Calculated properties

formula & space group & theory & remark & result \\
\hline
Ta3Mo2 & R-3m & OFR2 & - & volume 16.7 Å³/atom \\
a-In$_{15}$Se$_{66}$S$_{19}$ & - & r2SCAN+rVV10 & a learned potential made the glass & density 4.370 g/cm³; Young's modulus 18.136 GPa; mean coordination 2.618; mean bond length 2.486 Å; formation energy -0.131 eV/atom \\